DFT results

monoclinic Mo$_2$Ba$_5$O$_{10}$ [Cc, #9] by r²SCAN+U → average net Bader charge per Ba atom 1.57 e, average net Bader charge per Mo atom 2.56 e, average net Bader charge per O atom -1.29 e
orthorhombic V$_6$NaO$_{11}$ [Cmc2$_1$, #36] by r²SCAN+U → average net Bader charge per Na atom 0.91 e, average net Bader charge per V atom 2.08 e, average net Bader charge per O atom -1.22 e
K2PbSnCl6 [R3] by r²SCAN+rVV10 → average net Bader charge per K atom 0.87 e, average net Bader charge per Pb atom 1.31 e, average net Bader charge per Sn atom 1.34 e, average net Bader charge per Cl atom -0.73 e
orthorhombic Cr$_2$ThB$_6$ [Immm, #71] by r2SCAN → average net Bader charge per Th atom 1.79 e, average net Bader charge per Cr atom 0.91 e, average net Bader charge per B atom -0.60 e
orthorhombic ZrO$_2$ [Pnma, #62] by r2SCAN → average net Bader charge per Zr atom 2.68 e, average net Bader charge per O atom -1.34 e
Sc3Mg2Zr2 [Cmmm] by r2SCAN → average net Bader charge per Sc atom 0.84 e, average net Bader charge per Mg atom -0.25 e, average net Bader charge per Zr atom -1.01 e
orthorhombic Zn$_8$AuAg$_4$ [Pmm2, #25] by r2SCAN → average net Bader charge per Ag atom -0.23 e, average net Bader charge per Au atom -0.61 e, average net Bader charge per Zn atom 0.19 e
NbPd4Al5 [P4/mmm] by r2SCAN → average net Bader charge per Nb atom 0.06 e, average net Bader charge per Pd atom -1.87 e, average net Bader charge per Al atom 1.48 e
hexagonal Al$_2$Zn$_3$Ca [P6/mmm, #191] by r2SCAN → average net Bader charge per Ca atom 1.33 e, average net Bader charge per Zn atom -0.92 e, average net Bader charge per Al atom 0.71 e
triclinic C$_{16}$H$_8$Cl$_3$Cu$_2$N$_4$S$_4$Se$_4$ [P$\bar{1}$, #2] by r²SCAN+rVV10 → average net Bader charge per Cu atom 0.73 e, average net Bader charge per C atom 0.09 e, average net Bader charge per N atom -1.28 e, average net Bader charge per H atom 0.14 e, average net Bader charge per Se atom 0.48 e, average net Bader charge per S atom 0.30 e
tetragonal Al$_2$Au$_7$Cu [I4/mmm, #139] by r2SCAN → average net Bader charge per Cu atom 0.42 e, average net Bader charge per Au atom -0.66 e, average net Bader charge per Al atom 2.08 e
orthorhombic HgAgSBr [Pmma, #51] by r²SCAN+rVV10 → average net Bader charge per Ag atom 0.46 e, average net Bader charge per Hg atom 0.61 e, average net Bader charge per S atom -0.50 e, average net Bader charge per Br atom -0.57 e
trigonal HgSbAs [P3m1, #156] by r²SCAN+rVV10 → average net Bader charge per Hg atom -0.04 e, average net Bader charge per Sb atom 0.40 e, average net Bader charge per As atom -0.36 e
tetragonal Al$_2$Pd$_5$Sc [I4/mmm, #139] by r2SCAN → average net Bader charge per Sc atom 1.67 e, average net Bader charge per Pd atom -1.11 e, average net Bader charge per Al atom 1.95 e
hexagonal RhV$_3$Ta$_2$ [P6$_3$/mmc, #194] by r2SCAN → average net Bader charge per Ta atom 0.59 e, average net Bader charge per V atom 0.26 e, average net Bader charge per Rh atom -1.96 e
monoclinic C$_2$H$_5$NaO$_6$P$_2$Zn [P2$_1$/c, #14] by r²SCAN+rVV10 → average net Bader charge per Na atom 0.90 e, average net Bader charge per Zn atom 1.38 e, average net Bader charge per H atom 0.18 e, average net Bader charge per C atom -0.68 e, average net Bader charge per P atom 3.66 e, average net Bader charge per O atom -1.52 e
tetragonal ZnRh$_2$Y [P4/mmm, #123] by r2SCAN → average net Bader charge per Y atom 1.60 e, average net Bader charge per Rh atom -0.88 e, average net Bader charge per Zn atom 0.16 e
monoclinic Ni$_2$Ba$_2$Sb$_2$N [C2/m, #12] by r2SCAN → average net Bader charge per Ba atom 1.30 e, average net Bader charge per Ni atom -0.04 e, average net Bader charge per Sb atom -0.60 e, average net Bader charge per N atom -1.33 e
hexagonal Zn$_3$Co$_2$Ti$_3$ [P$\bar{6}$2m, #189] by r2SCAN → average net Bader charge per Ti atom 1.30 e, average net Bader charge per Co atom -1.29 e, average net Bader charge per Zn atom -0.44 e
triclinic C$_{10}$H$_{12}$O$_2$S$_4$W [P$\bar{1}$, #2] by r²SCAN+rVV10 → average net Bader charge per W atom 1.64 e, average net Bader charge per H atom 0.05 e, average net Bader charge per C atom 0.09 e, average net Bader charge per O atom -1.19 e, average net Bader charge per S atom -0.18 e
monoclinic TiNa$_2$O$_2$F [C2/m, #12] by r²SCAN+U → average net Bader charge per Na atom 0.87 e, average net Bader charge per Ti atom 2.00 e, average net Bader charge per O atom -1.43 e, average net Bader charge per F atom -0.89 e
cubic TaH$_2$ [Fm$\bar{3}$m, #225] by r2SCAN → average net Bader charge per Ta atom 1.41 e, average net Bader charge per H atom -0.70 e